Simulation summary

Formula, Space group, Functional, Result
SrPt(PO4)2, "C2/c, no. 15", DFT-r2SCAN, unit cell volume 614.4 Å³; number of formula units Z 4
TaRh2Al, P4/mmm, DFT-r2SCAN, unit cell volume 57.75 Å³; number of formula units Z 1
PX-phase lead titanium oxide, -, DFT-PBE, unit cell volume (Z = 8) 612.7 Å³; volume per atom 15.32 Å³
SbGaSe2Te, "R3m, no. 160", PBE+D3(BJ), "unit cell volume (hexagonal axes, 15 atoms) 376.9 Å³; volume per atom 25.12 Å³"
GeHf2N4, Pm, MACE-MPA-0 (machine-learned potential), unit cell volume (14 atoms) 209.4 Å³
HfVS4, "Pc, no. 7", MACE-MPA-0 (machine-learned potential), unit cell volume 215.9 Å³; number of formula units Z 2
LiLa2AuO2S2, P-4m2, DFT-PBEsol, unit cell volume (8 atoms) 138.9 Å³; volume per atom 17.36 Å³
B3N2Sb, I-4m2, PET-OMAD-S (machine-learned potential), unit cell volume (12 atoms) 115.0 Å³; volume per atom 9.580 Å³
cubic lanthanum dihydride, -, PET-OMAD-S (machine-learned potential), unit cell volume 174.9 Å³; number of atoms in the cell 12
TaAg3, "Pm-3m, no. 221", DFT (LDA), unit cell volume (4 atoms) 66.42 Å³; volume per atom 16.60 Å³
cesium lead trichloride (CsPbCl3), "Pnma, no. 62", DFT (LDA), unit cell volume (20 atoms) 604.2 Å³
Tb2Co3Ga9, "Cmcm, no. 63", DFT-PBE, unit cell volume (56 atoms) 892.6 Å³
W2MoGe3Si3, "Cm, no. 8", DFT-PBEsol, unit cell volume (18 atoms) 254.4 Å³
HfSi2N4, "Cc, no. 9", PET-MAD-S 1.6 (machine-learned potential), unit cell volume (28 atoms) 298.7 Å³
HfZr3N4, "Pm-3m, no. 221", DFT-r2SCAN, unit cell volume 95.36 Å³; number of formula units Z 1; volume per atom 11.92 Å³
RbCu2I3, Cmcm, r²SCAN+rVV10, unit cell volume 792.7 Å³; number of atoms in the cell 24